First-principles data

* monoclinic LuCrOS2 (C2/m, No. 12): r2SCAN shifted to the HSE06 gap refractive index n (λ → ∞) 2.81, ε∞ 7.89, refractive index at a wavelength of 589 nm 3.18, Δn (long-wavelength limit) 0.290, birefringence Δn at 589 nm 0.499, E_onset (direct absorption, α = 1/μm) 2.25 eV
* C15b PrMgNi4: DFT (r2SCAN) smallest nickel–nickel separation d_min 2.46 Å, distance between the nearest magnesium and nickel atoms 2.92 Å, distance between the nearest praseodymium and nickel atoms 2.93 Å
* monoclinic Sr2CrWO6 (P21/c, No. 14): r2SCAN+U net magnetic moment μ 0.2 μ_B/atom
* Fe15O16 (P1): r2SCAN+U shifted to the HSE06 gap calculated absorption onset energy minus bandgap 0.26 eV, E_onset (direct absorption, α = 10/μm) 2.01 eV, coefficient of direct absorption for 589 nm light 9.2 per μm, ideal PCE at 0.5 μm absorber thickness (direct transitions only) 24.9 %